{"compound": "Zr2Pt3CuSi4", "space_group": "P-4m2", "method": "DFT (r2SCAN)", "reflectance (450 nm) [%]": 46, "reflectance (550 nm) [%]": 48, "reflectance (633 nm) [%]": 49, "reflectance (650 nm) [%]": 49}
{"compound": "Zn3GeTe2F6", "space_group": "C2", "method": "DFT (r2SCAN)", "strongest infrared line [cm-1]": 565, "strongest infrared line's intensity [km/mol]": 649, "total infrared intensity [km/mol]": 3364, "highest polar longitudinal frequency [cm-1]": 663}
{"compound": "Ti2Ni2Cu2InAl", "space_group": "P-4m2", "method": "DFT (r2SCAN)", "formation energy [eV/atom]": -0.4}
{"compound": "Zr2MoGe6", "space_group": "C222", "method": "DFT (r2SCAN)", "permittivity at 633 nm (ε1)": 13, "permittivity at 633 nm (ε2)": 29}